Simulation summary

We ran r²SCAN shifted to the HSE06 gap on orthorhombic CsNaMoO4·2H2O in P212121 and found that its onset of direct absorption at 1 per μm is 6.25 eV, its calculated onset above band gap is 0.04 eV, its onset of direct absorption at 10 per μm is 6.29 eV, its direct absorption at 589 nm is 0.00 per μm and its efficiency of an ideal solar cell 0.5 μm thick by direct absorption is 0.0 %.
When Ba2Pd6SnP in R-3m is calculated with DFT-r2SCAN, the calculated band gap with spin-orbit coupling is 0.00 eV.
When Ir3Au2 in R-3m is calculated with PET-OMat-S (machine-learned potential), the formation energy is 0.3 eV/atom.
We ran DFT-r2SCAN on tetragonal AcPtAl4Si2 in P4/mmm and found that its nearest neighbours (Si–Si) is 2.36 Å, its nearest neighbours (Pt–Al) is 2.56 Å and its nearest neighbours (Ac–Si) is 3.31 Å.
We ran r²SCAN+rVV10 with HSE06 band edges on ZrCl2 (0001) [R3m] deposited on WSe2 (0001) [P63/mmc] and found that its valence offset (film less substrate) is 0.727 eV and its conduction offset (film less substrate) is 0.679 eV.
When the point defect Pt_Si in diamond cubic silicon in Fd-3m is calculated with DFT-r2SCAN, the transition level above valence band (+2/+1) is -0.06 eV, the transition level above valence band (+1/0) is 0.27 eV and the transition level above valence band (0/-1) is 0.63 eV. Experimentally, Si (Fd-3m) has a defect level above the valence band of 70 meV, or 0.07 eV (for Pt, double donor, ++/+, approximate), a defect level above the valence band of 0.3 eV (for Pt, donor) and a defect level above the valence band of 0.92 eV (for Pt, acceptor).
When tetragonal BaAu4In2 in I4/mmm is calculated with DFT-r2SCAN, the shear modulus is 18.6 GPa, the Young's modulus is 51.5 GPa, the Poisson ratio is 0.38, the density is 12.2 g/cm³, the hydrostatic bulk modulus is 73.6 GPa and the universal anisotropy index is 1.6.
We ran r²SCAN with spin–orbit coupling on electrons in CaSO4·2H2O in C2/c and found that its highest power factor over relaxation time (300 K) is 3.1 ×10¹⁰ W/(m K² s), its highest power factor over relaxation time (600 K) is 8.5 ×10¹⁰ W/(m K² s) and its highest power factor over relaxation time (900 K) is 15 ×10¹⁰ W/(m K² s).
We ran AM05 on EuCu2Si2 in I4/mmm (at 16 GPa) and found that its density of states within about 0.2 eV of the Fermi level is 0.944 states/eV per atom, its spin polarisation near the Fermi level is 69.79 % and its largest spin moment on one atom is 6.440 μB.
We ran DFT-r2SCAN on Ti2CuAu2 in C2/m and found that its electrons per atom (filled shells, Ti 3d) is 2.9, its band centre from the Fermi level (filled shells, Ti 3d) is -1.83 eV, its electrons per atom (filled shells, Cu 3d) is 9.7, its band centre from the Fermi level (filled shells, Cu 3d) is -3.23 eV, its electrons per atom (filled shells, Au 5d) is 9.6 and its band centre from the Fermi level (filled shells, Au 5d) is -5.42 eV.
When K2Li2HfS4 in C2/m is calculated with DFT-r2SCAN, the energy above hull is 0.0 meV/atom, the cohesive energy is 4.22 eV/atom, the density is 3.45 g/cm³ and the formation energy with spin-orbit coupling is -1.659 eV/atom.
We ran vdW-DF3-opt1 on the (010) surface plane of monoclinic Au4Cu2Zn3 in C2/m (7.6 Å thick film) (remark: doubtful: it includes the strain energy of another functional's geometry) and found that its surface energy is 1.4 J/m2.